1. Cd3Zn3TeS3Se2 (space group Cm): DFT (r2SCAN) volume of the unit cell (Z = 2) 597.6 Å³
2. CsBeSbAs (space group I4/mmm): DFT-PBE conventional cell volume (Z = 4) 477.9 Å³
3. Ba2SrMg3O6 (space group C2): rigid-ion Morse (force field) conventional cell volume 401.7 Å³, number of formula units Z 2
4. Pt3NiAl4 (space group R3): DFT-PBEsol cell volume (hexagonal axes, Z = 3) 335.0 Å³
5. Cu6GaAlF12 (space group R-3m): PET-MAD-S 1.6 (machine-learned potential) volume of the unit cell (hexagonal axes) 822.2 Å³, number of formula units Z 3
6. SrCaSi (space group Pnma): DFT-PBEsol cell volume (12 atoms) 351.9 Å³, volume per atom 29.32 Å³
7. MgTiIrGa (space group F-43m): DFT (LDA) unit cell volume (16 atoms) 231.0 Å³
8. SrMgTaN3 (space group Cc): DFT (r2SCAN) unit-cell volume (Z = 4) 378.0 Å³
9. cubic lead(II) titanate: DFT-PBE unit cell volume 62.51 Å³, number of formula units Z 1
10. SiO(SO4) (space group C2/c): DFT (r2SCAN) volume of the unit cell 282.5 Å³, number of formula units Z 4
11. MnTi3N4 (space group Pm-3m): DFT (r2SCAN) volume of the unit cell (8 atoms) 75.52 Å³
12. Hf7Si (space group C2/m): DFT (r2SCAN) unit cell volume (Z = 20) 3347 Å³, volume per atom 20.92 Å³
13. Ag2I3 (space group R-3c): DFT-PBE unit cell volume (hexagonal axes, 30 atoms) 988.0 Å³, volume per atom 32.93 Å³
14. Sc4ZrIn5 (space group P4/mmm): DFT (r2SCAN) cell volume V 221.7 Å³, number of formula units Z 1
15. Ho6Mn23 (space group Fm-3m): DFT (r2SCAN) volume of the conventional unit cell 2037 Å³, number of atoms in the cell 116, volume per atom 17.56 Å³
16. Li2TaNbS6 (space group R3): MACE-MPA-0 (machine-learned potential) unit-cell volume (hexagonal axes, 60 atoms) 1178 Å³
17. MgAu3B (space group Amm2): hybrid DFT (HSE06) cell volume 165.1 Å³, number of formula units Z 2
18. HfZr3O8 (space group P-4m2): DFT-PBE cell volume V 137.9 Å³, number of formula units Z 1
19. Rb2CaZnF6 (space group Fm-3m): DFT (r2SCAN) unit-cell volume (Z = 4) 622.8 Å³
20. dialuminum tritelluride (space group Cc): hybrid DFT (HSE06) cell volume V (20 atoms) 651.4 Å³, volume per atom 32.57 Å³
21. YScO2(O2) (space group Cm): DFT (r2SCAN) unit cell volume (Z = 2) 140.8 Å³
22. Al2(B3O7)(OH) (space group Pnma): DFT (r2SCAN) cell volume V (Z = 4) 700.0 Å³, volume per atom 12.50 Å³
23. HfSn2 (space group I4/mmm): DFT-PBEsol unit cell volume 132.4 Å³, number of atoms in the cell 6
24. chalcopyrite cadmium silicon diarsenide: r2SCAN+rVV10 cell volume V 378.7 Å³, number of formula units Z 4
25. hafnium(IV) carbide (space group P6_3mc): DFT-PBEsol cell volume V 114.3 Å³, number of atoms in the cell 8
26. Zr13Nb6C18O2 (space group R-3m): DFT (r2SCAN) unit cell volume (hexagonal axes, Z = 3) 1448 Å³, volume per atom 12.38 Å³
27. 3R-molybdenum(IV) selenide: r2SCAN+rVV10 unit cell volume (hexagonal axes, Z = 3) 185.8 Å³
28. Ga4B3P7 (space group R3): DFT (r2SCAN) volume of the conventional unit cell (hexagonal axes, 42 atoms) 676.5 Å³, volume per atom 16.11 Å³
29. CaIr2Be3 (space group P6/mmm): DFT-PBEsol cell volume V (6 atoms) 81.72 Å³
30. TaMoSi3C5 (space group R3m): DFT (r2SCAN) unit cell volume (hexagonal axes, Z = 3) 349.0 Å³
31. titanous fluoride (space group Pm-3m): MACE-MPA-0 (machine-learned potential) conventional cell volume (4 atoms) 62.09 Å³, volume per atom 15.52 Å³
32. AgZn3InTe5 (space group P1): DFT (r2SCAN) unit cell volume 613.4 Å³, number of atoms in the cell 20